Simulation summary

YAG (yttrium aluminum garnet) [Ia-3d], molybdenum substitutional on yttrium / r²SCAN with HSE06 band edges / (3+/2+) defect level above the top of the valence band 0.90 eV / (3+/2+) defect level below the bottom of the conduction band 5.35 eV / (2+/+) defect level above the top of the valence band 2.20 eV / (2+/+) defect level below the bottom of the conduction band 4.05 eV / (+/0) defect level above the top of the valence band 4.22 eV / (+/0) defect level below the bottom of the conduction band 2.04 eV